First-principles data

[PBE0] HfO2 [Pca21], Sr on Hf's site next to a vacancy of O: binding energy (positive if they attract) (Sr_Hf(-2) + v_O(+2) → Sr_Hf–v_O(0)) = 1.96 eV, binding energy (positive if they attract) (Sr_Hf(-2) + v_O(+1) → Sr_Hf–v_O(-1)) = 1.40 eV, binding energy (positive if they attract) (Sr_Hf(-2) + v_O(0) → Sr_Hf–v_O(-2)) = 0.37 eV, binding energy (positive if they attract) (Sr_Hf(-2) + v_O(-2) → Sr_Hf–v_O(-4)) = 0.07 eV
[PBE0] monoclinic ZrO2 [P21/c], Ca on Zr's site next to interstitial F (remark: Ca_Zr–F_i can rearrange into a lower defect; F_i can rearrange into a lower defect): binding energy (positive if they attract) (Ca_Zr(-2) + F_i(-1) → Ca_Zr–F_i(-3)) = 0.12 eV
[HSE] HfZrO4 [Pc], Sr on Hf's site next to W on Hf's site, an ordered alloy (remark: the host may rearrange around Sr_Hf–W_Hf(+2)): binding energy (positive if they attract) (Sr_Hf(0) + W_Hf(+2) → Sr_Hf–W_Hf(+2)) = 0.47 eV
[HSE] alpha-Al2O3 [R-3c], Si on Al's site next to interstitial O (remark: some electrons of Si_Al(-3) may be the host's own): binding energy (positive if they attract) (Fermi level at the conduction band's bottom) = -0.21 eV
[HSE] alpha-quartz GeO2 [P3121], P on Ge's site next to a vacancy of Ge (remark: the host may rearrange around P_Ge–v_Ge(0); P_Ge–v_Ge can rearrange into a lower defect; v_Ge can rearrange into a lower defect): binding energy (positive if they attract) (between neutral defects) = 3.80 eV
[r²SCAN] diamond cubic Si [#227], complex formed by a substitutional gold dopant and the silicon self-interstitial (Au(Si)–Si(i)) (remark: Au_Si–Si_i(+1) has rearranged away from the named sites): binding energy (positive if they attract) (Au_Si(-1) + Si_i(+2) → Au_Si–Si_i(+1)) = 3.16 eV
[HSE] wurtzite GaN [P63mc], S on N's site next to S on N's site: binding energy (positive if they attract) (Fermi level at the valence band's top) = -0.50 eV, binding energy (positive if they attract) (Fermi level at mid-gap) = -0.50 eV, binding energy (positive if they attract) (Fermi level at the conduction band's bottom) = -0.50 eV, binding energy (positive if they attract) (between neutral defects) = -0.50 eV
[r²SCAN] 4H-SiC, complex formed by a boron-for-carbon substitution and an oxygen interstitial defect (B(C)–O(i)): binding energy (positive if they attract) (B_C(+1) + O_i(+1) → B_C–O_i(+2)) = 2.97 eV, binding energy (positive if they attract) (B_C(0) + O_i(+1) → B_C–O_i(+1)) = 3.06 eV, binding energy (positive if they attract) (B_C(-1) + O_i(0) → B_C–O_i(-1)) = 0.62 eV